Crystal & Space group & Theory & Result \\
\hline
monoclinic SrYGaTe$_{4}$ & #11 & r2SCAN & unit-cell volume 518.7 Å³; number of atoms in the cell 14 \\
tetragonal MgCu$_{2}$WN$_{4}$ & #121 & PBEsol & unit-cell volume (Z = 2) 189.3 Å³ \\
cubic Co$_{17}$Ni$_{12}$ & #217 & r2SCAN & unit-cell volume (58 atoms) 628.1 Å³ \\
tetragonal ordered Au$_{4}$Sn$_{0.5}$Si$_{0.5}$ & #111 & LDA & unit-cell volume (10 atoms) 186.9 Å³; volume per atom 18.69 Å³ \\
Sr2LaRuO6 & P21 & r2SCAN & unit-cell volume (20 atoms) 291.0 Å³ \\
cubic Ba$_{2}$YbRuO$_{6}$ & #225 & r2SCAN & unit-cell volume (40 atoms) 570.4 Å³; volume per atom 14.26 Å³ \\
orthorhombic Ca$_{2}$MgS$_{3}$ & #71 & LDA & unit-cell volume 240.6 Å³; number of atoms in the cell 12 \\
tetragonal Ti$_{2}$NiAl$_{8}$ & #123 & r2SCAN & unit-cell volume 168.4 Å³; number of atoms in the cell 11; volume per atom 15.31 Å³ \\
cubic ReCo$_{2}$Ge & #225 & SevenNet-l3i5 (machine-learned potential) & unit-cell volume (16 atoms) 201.1 Å³ \\
tetragonal YZr$_{2}$Rh$_{3}$ & #123 & vdW-DF2 & unit-cell volume 120.0 Å³; number of atoms in the cell 6 \\
tetragonal SrCu$_{2}$Te$_{2}$ & #139 & BLYP & unit-cell volume (Z = 2) 266.5 Å³ \\
monoclinic Y$_{2}$CoVN$_{4}$ & #14 & r2SCAN & unit-cell volume (Z = 4) 387.2 Å³ \\
orthorhombic Ta$_{2}$Ni$_{3}$PdAu$_{2}$ & #21 & PBEsol & unit-cell volume 225.8 Å³; number of formula units Z 2; volume per atom 14.11 Å³ \\
Ta2VC3 & Immm & r2SCAN & unit-cell volume (Z = 2) 126.4 Å³; volume per atom 10.53 Å³ \\
tetragonal Ga$_{4}$BP$_{5}$ & #119 & GFN1-xTB (tight binding) & unit-cell volume (20 atoms) 406.4 Å³ \\
monoclinic Y$_{6}$As$_{5}$Te & #12 & r²SCAN+rVV10 & unit-cell volume 603.4 Å³; number of atoms in the cell 24 \\